DFT results

As1 S2 Te1 [P1]; HSE06+SOC; Seebeck coefficient at zero doping and 900 K with 1/τ(E) ∝ DOS(E): -634 μV/K
Cu3SbSe4 [I-42m]; r2SCAN+SOC (remark: The undoped crystal's own electrons and holes change the coefficient by 10 μV/K or more up to 10²¹ per cm³ at 300 K, up to 10²¹ at 600 K and up to 10²¹ at 900 K, and the second set's often at heavier doping and lower temperature too. Those values hang on the overlap, and on giving electrons and holes the same relaxation time. r2SCAN can close a real gap. HSE06 gives these bands no gap); relaxation-time-normalized electrical conductivity of the undoped crystal at 300 K: 59 ×10¹⁸ per Ω m s; relaxation-time-normalized electrical conductivity of the undoped crystal at 600 K: 62 ×10¹⁸ per Ω m s; relaxation-time-normalized electrical conductivity of the undoped crystal at 900 K: 67 ×10¹⁸ per Ω m s
K1 Ni1 O4 P1 [Pna21]; r2SCAN+U; bulk modulus B: 59 GPa
Ba2 Cu1 O7 Si2 [P-421m]; hybrid DFT (HSE06); maximum magnitude of the atomic-sphere moment μ(Cu): 0.77 μB
Hf6 Mn1 Si2 [P-62m]; r2SCAN+SOC; magnetization due to electron spin: 0.17 T
C1 Ga2 Ge1 Ti4 [P-3m1], (1,1) superlattice; hybrid DFT (HSE06); calculated band gap: 0.00 eV
B1 Cu1 O2 [I-42d], free holes; HSE06+SOC (remark: The holes are so heavy that they may hop rather than move in bands, which the calculation assumes); maximum S²σ/τ at 300 K: 20 ×10¹⁰ W/(m K² s); maximum S²σ/τ at 600 K: 21 ×10¹⁰ W/(m K² s); maximum S²σ/τ at 900 K: 17 ×10¹⁰ W/(m K² s)
lead(111)/lithium carbonate (001) interface; r2SCAN+rVV10 with HSE06 band edges; Schottky barrier to the conduction band: 3.39 eV
O24 P6 Ti3 W1 [R3]; DFT (r2SCAN); E above hull: 2 meV per atom; crystal binding energy relative to isolated atoms: 5.90 eV atom⁻¹; ρ: 3.25 g cm⁻³; E_form (SOC): -2.643 eV atom⁻¹
Cu2 Ga1 In1 Te4 [I-4], +2.25% biaxial strain parallel to (110); DFT-PBEsol; atomic volume: 29.0 Å3/atom
Fe6 Ge6 Zr1 [P6/mmm]; DFT (r2SCAN); bulk modulus B: 144 GPa
Sc2Cu4Be3 [Fmmm]; DFT (r2SCAN); intraband plasma frequency: 4.65 eV; rms band velocity at the Fermi level: 4.53 ×10⁵ m/s; λ × ρ_0: 11.2 ×10⁻¹⁶ Ω m²; plasma frequency along the direction where it is lowest: 4.43 eV; plasma frequency along the direction where it is highest: 4.83 eV; figure of merit ρλ along the optimal transport axis: 10.2 ×10⁻¹⁶ Ω m²
Ce1 Co1 Ru1 [Imma]; PET-OMat-S (machine-learned potential); bulk modulus B: 129 GPa
NaTlMgBr4 [P21/m]; r2SCAN+rVV10; electric field gradient V_zz at Na: -0.48 ×10²¹ V/m²; EFG asymmetry parameter η at the Na site: 0.57; absolute value of the nuclear quadrupole coupling constant of sodium: 1.21 MHz; highest NQR transition frequency for Na: 0.636 MHz; electric field gradient V_zz at Tl: -6.86 ×10²¹ V/m²; EFG asymmetry parameter η at the Tl site: 0.40
tapiolite-(Mn) (MnTa2O6); r2SCAN+U and HSE06; static relative permittivity: 35.0; vs measured: MnTa2O6 (Pbcn): static permittivity 20.3 (ceramic, at microwave frequencies)
Ni2 P2 U1 [I4/mmm]; DFT (r2SCAN); shear elastic modulus: 57.7 GPa; elastic modulus: 151 GPa; negative ratio of transverse to axial strain: 0.31; ρ: 9.66 g cm⁻³; modulus of hydrostatic compression: 128 GPa; elastic anisotropy index Aᵁ: 1.5
B3 W4 [C2/m]; DFT (r2SCAN); reflectance at 450 nm: 46 %; reflectance at 550 nm: 54 %; reflectance at 633 nm: 64 %; reflectance at 650 nm: 65 %
Co2 Pt1 Y3 [P4/mmm]; DFT (r2SCAN); atomic volume: 20.1 Å3/atom
Al5 Sr1 Zn2 [Immm], substitutional Ga on the Al site (7-fold site), 1/20 substitution; DFT (r2SCAN); average DOS within approximately ±0.4 eV of the Fermi level: 0.247 states/eV per atom
amorphous FeBP (atomic ratio Fe:B:P = 56:22:22); DFT (r2SCAN) (remark: a learned potential made the glass); mass density: 6.32 g cm⁻³
sinoite (Si2ON2), substitutional Sb on the Si site; hybrid DFT (HSE06); E_ZPL (electron capture, initial charge 0): 3.31 eV; E_rel (e⁻ capture at q = 0): 1.36 eV; average phonon energy ⟨ħω⟩ for electron trapping at a defect of charge 0: 81 meV; lower bound to the Huang-Rhys S factor for electron capture at a centre in charge state 0: 16.8; classical barrier for electron capture by multiphonon emission at a center of charge 0: 0.70 eV; luminescence peak if a centre of charge 0 captures an electron radiatively: 1.95 eV
As3 B4 Ga1 P1 Sb1 [P1], 3 GPa; DFT (r2SCAN); atomic volume: 15.3 Å3/atom
Li2EuYF8 [I-4]; DFT (r2SCAN); avg. Bader vol. (Li): 3.1 Å^3; avg. Bader vol. (Eu): 14.0 Å^3; avg. Bader vol. (Y): 11.6 Å^3; avg. Bader vol. (F): 14.3 Å^3
Mo1 Pb2 [I4/mcm]; PBEsol+DMFT; max. long-lived d moment (PM state): 0.214 μB; maximum instantaneous local moment of a d shell: 1.800 μB; QP mass enhancement: 1.169
Ag2 Mg3 Pd1 Y3 [P-62m]; DFT (r2SCAN); shortest Mg–Pd bond length: 2.75 Å; shortest Mg–Ag bond length: 2.95 Å; shortest Y–Pd bond length: 3.07 Å
GdHg3 [P63/mmc]; DFT (r2SCAN); bulk modulus B: 67 GPa
Er1 K3 O9 Os2 [P-3m1]; DFT (r2SCAN) (remark: 4f levels left out); Fermi-level DOS including spin-orbit effects: 0.24 per eV per atom
Ag2MgSiTe4 [I-42m], F on Te's site, in the growth that favours it most; r2SCAN+rVV10 with HSE06 band edges; formation energy E_f of the defect with charge +1 for a Fermi level at the top of the valence band: 1.69 eV; formation energy E_f of the defect with charge -1 for a Fermi level at the top of the valence band: 2.96 eV
Ru1 Zr3 [I-42m]; DFT (r2SCAN); magnetization M: 0.00 Bohr magnetons per atom
NaAgF4 [I4/mcm], at 300 K; DFT (r2SCAN); lattice thermal conductivity κ_L: 1.7 W m-1 K-1; isotope-pure lattice thermal conductivity (LTC): 1.7 W m-1 K-1; lattice contribution to the thermal conductivity with 100 nm grains: 1.5 W m-1 K-1; phonon thermal diffusivity: 0.64 mm²/s; C_V per unit volume: 2.70 MJ/(m³ K); mode-heat-capacity-weighted average anharmonic linewidth as a percentage of frequency: 5.0
Rh4 Sn6 Zr1 [I-42m]; DFT (r2SCAN); density of states at the Fermi level: 0.40 per eV per atom
NaAlW2O8 [C2/c]; DFT (r2SCAN); elastic constant C11: 154 GPa; elastic constant C12: 43.0 GPa; elastic constant C13: 27.3 GPa; elastic constant C22: 63.7 GPa; elastic constant C23: 32.6 GPa; elastic constant C33: 43.8 GPa